- PtAgIr6 in P4/mmm: optB88-vdW unit cell volume (8 atoms) 120.8 Å³
- Br4 Cl2 Hf1 Tl2 in C2/m: DFT-r2SCAN cell volume V (18 atoms) 565.2 Å³
- F1 O2 Sb1 in P21/c: r2SCAN+rVV10 cell volume 193.1 Å³, number of formula units Z 4
- C22H18O8 in P-1: r2SCAN+rVV10 unit cell volume 437.8 Å³, number of formula units Z 1, volume per atom 9.120 Å³